Ba2SmInSe5 [Cmc21]; rVV10; unit cell volume 1122 Å³; number of formula units Z 4
ZrPd2CoSi4 [Pm]; DFT-PBEsol; unit cell volume (8 atoms) 115.6 Å³
YZn5 [P6/mmm]; DFT-HSE06; conventional cell volume (6 atoms) 103.1 Å³
Mn2VGa [Fm-3m]; DFT-PBE; volume of the unit cell (Z = 4) 196.6 Å³
NbC [P-6m2]; MACE-MPA-0 (machine-learned potential); cell volume (2 atoms) 23.51 Å³
Bi [P-3c1]; r2SCAN+rVV10; unit cell volume 1100 Å³; number of atoms in the cell 28; volume per atom 39.28 Å³
Pb3SnSe3S [Cm]; DFT-PBEsol; cell volume V (16 atoms) 434.4 Å³; volume per atom 27.15 Å³
Na3As-type Na3Sb; DFT-r2SCAN; volume of the unit cell 232.2 Å³; number of atoms in the cell 8
MgTa2Co2 [P4/mbm]; DFT-r2SCAN; volume of the conventional unit cell 150.5 Å³; number of atoms in the cell 10
TiTa3 [C2/m]; DFT-r2SCAN; cell volume (Z = 4) 285.4 Å³
ScAu2Mg [Fm-3m]; DFT-PBEsol; unit-cell volume 288.1 Å³; number of atoms in the cell 16; volume per atom 18.00 Å³
Mg6AuGa [I4/mmm]; DFT-PBEsol; cell volume V (16 atoms) 318.2 Å³; volume per atom 19.89 Å³
In2GaAlAs4 [Cm]; PET-OMAD-S (machine-learned potential); volume of the unit cell 406.1 Å³; number of formula units Z 2
SrCuInS3 [P21/m]; DFT-HSE06; cell volume V (Z = 2) 260.6 Å³
Li3TaTe4 [P-43m]; DFT-r2SCAN; cell volume V 292.7 Å³; number of atoms in the cell 8
Cd2Te3I2Br2 [P-3m1]; r2SCAN+D4; unit cell volume (9 atoms) 304.0 Å³
Pb2HfTiO6 [Pmm2]; SevenNet-l3i5 (machine-learned potential); unit cell volume 139.4 Å³; number of formula units Z 1; volume per atom 13.94 Å³
CdV2O6 [Amm2]; DFT-HSE06; volume of the unit cell 307.9 Å³; number of formula units Z 2
rhombohedral MoB2; r2SCAN-L; cell volume (hexagonal axes, Z = 6) 165.2 Å³
AcVO3 [I4/mcm]; DFT-HSE06; conventional cell volume 249.8 Å³; number of atoms in the cell 20
Cu2AuAl [F-43m]; SCAN; cell volume (Z = 4) 216.1 Å³
Re2Se3Te [P3m1]; PBE+D3(BJ) (remark: doubtful); volume of the unit cell 123.0 Å³; number of formula units Z 1; volume per atom 20.50 Å³
zinc-blende BP; DFT-PBEsol; unit cell volume (Z = 4) 92.57 Å³
VWOs [P-3m1]; DFT-r2SCAN; volume of the unit cell (6 atoms) 86.64 Å³